First-principles data

With r2SCAN+U and HSE06, we obtain for VBaOF₄ [Fdd2] (remark: signs depend on the cell's orientation) a piezoelectric stress coefficient (e15) of 0.27 C/m², a piezoelectric stress coefficient (e24) of -0.22 C/m², a piezoelectric stress coefficient (e31) of 0.39 C/m², a piezoelectric stress coefficient (e32) of -0.10 C/m² and a piezoelectric stress coefficient (e33) of 0.71 C/m².
Calculations on ordered Hg₀.₅Cd₀.₅Te [Cm] with r2SCAN+rVV10 and r2SCAN (remark: signs depend on the cell's orientation) yield a piezoelectric stress coefficient (e31) of 0.04 C/m², a piezoelectric stress coefficient (e32) of -0.09 C/m², a piezoelectric stress coefficient (e33) of 0.05 C/m² and a piezoelectric stress coefficient (e35) of -0.05 C/m².
Calculations on ordered YAgTe₁.₅Se₀.₅ [Cm] with r2SCAN+rVV10 and r2SCAN (remark: signs depend on the cell's orientation) yield a piezoelectric stress coefficient (e31) of 0.43 C/m², a piezoelectric stress coefficient (e32) of -0.53 C/m², a piezoelectric stress coefficient (e33) of -0.04 C/m² and a piezoelectric stress coefficient (e35) of -0.04 C/m².
Calculations on Sc₃AsO₇ [C222₁] with r2SCAN (remark: signs depend on the cell's orientation) yield a piezoelectric stress coefficient (e14) of -0.11 C/m², a piezoelectric stress coefficient (e25) of -0.09 C/m² and a piezoelectric stress coefficient (e36) of -0.55 C/m².